Computed values

compound	theory	remark	refractive index at 633 nm
amorphous indium tin silicon oxide (Sn/(In+Sn+Si) = 0.32, Si/(In+Sn+Si) = 0.14)	r²SCAN with HSE06's shift	a learned potential made the glass	1.993
amorphous C:H (49 at.% H, 2.168 g/cm3)	r²SCAN with HSE06's shift	a learned potential made the glass; this method failed a lab check: refractive index	2.224
a-In$_{0.81}$Ge$_{0.19}$O$_{1.59}$	r²SCAN with HSE06's shift	a learned potential made the glass	2.074
amorphous indium tin silicon oxide (Sn/(In+Sn+Si) = 0.34, Si/(In+Sn+Si) = 0.05)	r²SCAN with HSE06's shift	a learned potential made the glass	2.086
amorphous B0.536N0.464:H (31 at.% H, 2.405 g/cm3)	r²SCAN with HSE06's shift	a learned potential made the glass; this method failed a lab check: refractive index	2.222
amorphous zinc tin germanium oxide (Sn/(Zn+Sn+Ge) = 0.33, Ge/(Zn+Sn+Ge) = 0.28)	r²SCAN with HSE06's shift	a learned potential made the glass	1.958
amorphous tin gallium silicon oxide (Ga/(Sn+Ga+Si) = 0.28, Si/(Sn+Ga+Si) = 0.05)	r²SCAN with HSE06's shift	a learned potential made the glass	2.000
amorphous IGTO (In:Sn:Ga = 64:29:7)	r²SCAN with HSE06's shift	a learned potential made the glass	2.112
amorphous zinc gallium oxide (Ga/(Zn+Ga) = 0.44)	r²SCAN with HSE06's shift	a learned potential made the glass	1.958
amorphous Sn45Zn36In19 oxide	r²SCAN with HSE06's shift	a learned potential made the glass	2.086
amorphous B0.301C0.699:H (7 at.% H, 3.063 g/cm3)	r²SCAN with HSE06's shift	a learned potential made the glass; this method failed a lab check: refractive index	3.320
amorphous zinc aluminum oxide (Zn0.77Al0.23O1.115)	r²SCAN with HSE06's shift	a learned potential made the glass	1.909
amorphous zinc gallium silicon tin oxide (Ga/(Zn+Ga+Si+Sn) = 0.24, Si/(Zn+Ga+Si+Sn) = 0.21, Sn/(Zn+Ga+Si+Sn) = 0.15)	r²SCAN with HSE06's shift	a learned potential made the glass	1.837
amorphous IGTO (Sn:In:Ga = 43:39:18)	r²SCAN with HSE06's shift	a learned potential made the glass	2.067
amorphous In88Zn12 oxide	r²SCAN with HSE06's shift	a learned potential made the glass	2.181